formula  space group  theory  result
As₂BaRh  No. 42  r2SCAN meta-GGA  average Bader charge of Ba 1.27 e; average Bader charge of Rh -0.25 e; average Bader charge of As -0.51 e
AgPd₃Zr₈  No. 123  r2SCAN meta-GGA  average Bader charge of Pd -1.54 e; average Bader charge of Ag -1.18 e
HgTe  F-43m  r2SCAN+rVV10  average Bader charge of Hg 0.17 e; average Bader charge of Te -0.17 e
Nb₂TaTe₈W  No. 44  r2SCAN+rVV10  average Bader charge of Ta 1.29 e; average Bader charge of Nb 1.20 e; average Bader charge of W 0.72 e; average Bader charge of Te -0.55 e
Nb₂PdV  No. 123  r2SCAN meta-GGA  average Bader charge of Nb 0.43 e; average Bader charge of V 0.26 e; average Bader charge of Pd -1.11 e
NpHfN2Te  P21/m  r2SCAN meta-GGA  average Bader charge of Np 2.08 e; average Bader charge of Hf 2.31 e; average Bader charge of N -1.63 e; average Bader charge of Te -1.12 e
Ir₂La₃Zn  No. 62  r2SCAN meta-GGA  average Bader charge of La 1.30 e; average Bader charge of Ir -1.85 e; average Bader charge of Zn -0.21 e
Li4CaB10O16(OH)4  Pnc2  r2SCAN meta-GGA  average Bader charge of Li 0.91 e; average Bader charge of Ca 1.68 e; average Bader charge of H 0.58 e; average Bader charge of B 2.43 e; average Bader charge of O -1.60 e
ScZrAgIn  F-43m  r2SCAN meta-GGA  average Bader charge of Sc 1.45 e; average Bader charge of Zr 1.12 e; average Bader charge of Ag -1.17 e; average Bader charge of In -1.40 e
CdP2  P21/c  r2SCAN meta-GGA  average Bader charge of Cd 0.65 e; average Bader charge of P -0.32 e
Al₅Au₂Y  No. 71  r2SCAN meta-GGA  average Bader charge of Y 1.77 e; average Bader charge of Au -3.56 e; average Bader charge of Al 1.07 e
CaHgSn  No. 186  r2SCAN meta-GGA  average Bader charge of Ca 1.39 e; average Bader charge of Hg -0.88 e; average Bader charge of Sn -0.52 e
InPd₁₂Sc₃  No. 123  r2SCAN meta-GGA  average Bader charge of Sc 1.66 e; average Bader charge of Pd -0.49 e; average Bader charge of In 0.83 e
As₂Ba₂Mn  No. 72  r2SCAN+rVV10  average Bader charge of Ba 1.29 e; average Bader charge of Mn 0.74 e; average Bader charge of As -1.66 e
CeSe₄Tl₄  No. 12  r2SCAN+rVV10  average Bader charge of Tl 0.49 e; average Bader charge of Ce 1.83 e; average Bader charge of Se -0.95 e
Ba₂BiInO  No. 11  r2SCAN+rVV10  average Bader charge of Ba 1.35 e; average Bader charge of In 0.05 e; average Bader charge of Bi -1.36 e; average Bader charge of O -1.39 e
O₆PPbV  No. 14  r2SCAN meta-GGA  average Bader charge of Pb 1.59 e; average Bader charge of V 2.32 e; average Bader charge of P 3.86 e; average Bader charge of O -1.30 e
AuInNi₂  No. 123  r2SCAN meta-GGA  average Bader charge of Ni 0.00 e; average Bader charge of Au -0.69 e; average Bader charge of In 0.70 e
FrPdPo  No. 12  r2SCAN+rVV10  average Bader charge of Fr 0.73 e; average Bader charge of Pd -0.34 e; average Bader charge of Po -0.40 e
apatite-type calcium fluorovanadate  -  r2SCAN meta-GGA  average Bader charge of Ca 1.65 e; average Bader charge of V 2.23 e; average Bader charge of O -1.17 e; average Bader charge of F -0.86 e
AgCeCl₆Rb  No. 163  r2SCAN+rVV10  average Bader charge of Rb 0.89 e; average Bader charge of Ag 0.66 e; average Bader charge of Ce 2.22 e; average Bader charge of Cl -0.63 e
zinc-blende CdSe  F-43m  r2SCAN+rVV10  average Bader charge of Cd 0.81 e; average Bader charge of Se -0.81 e
Ca2Ag4In3  Cmce  r2SCAN meta-GGA  average Bader charge of Ca 1.39 e; average Bader charge of Ag -0.64 e; average Bader charge of In -0.07 e
La₃RuSb  No. 62  r2SCAN+rVV10  average Bader charge of La 1.18 e; average Bader charge of Ru -1.84 e; average Bader charge of Sb -1.69 e
H₂HfO₆P₂  No. 164  r2SCAN+rVV10  average Bader charge of Hf 2.87 e; average Bader charge of H -0.57 e; average Bader charge of P 3.70 e; average Bader charge of O -1.52 e
Fe₂O₉ScSr₃  No. 164  r2SCAN+U  average Bader charge of Sr 1.63 e; average Bader charge of Fe 1.98 e; average Bader charge of Sc 2.04 e; average Bader charge of O -1.21 e
BaF₁₂V₂  No. 5  r2SCAN+rVV10  average Bader charge of Ba 1.79 e; average Bader charge of V 2.62 e; average Bader charge of F -0.59 e
Mo₂Rh₃Zn  No. 123  r2SCAN meta-GGA  average Bader charge of Mo 0.75 e; average Bader charge of Rh -0.62 e; average Bader charge of Zn 0.36 e
LaCm₄N₅  No. 79  r2SCAN meta-GGA  average Bader charge of La 1.78 e; Bader partial charge averaged over Cm sites 1.75 e; average Bader charge of N -1.76 e
C₃N₂V₈  No. 12  r2SCAN meta-GGA  average Bader charge of V 1.11 e; average Bader charge of C -1.80 e; average Bader charge of N -1.72 e
C6N4S2Cl2  P21/c  r2SCAN+rVV10  average Bader charge of C 0.41 e; average Bader charge of N -1.34 e; average Bader charge of S 1.60 e; average Bader charge of Cl -0.15 e
C5H6NO3P  Pna21  r2SCAN+rVV10  average Bader charge of C 0.09 e; average Bader charge of H 0.30 e; average Bader charge of P 3.70 e; average Bader charge of O -1.51 e; average Bader charge of N -1.39 e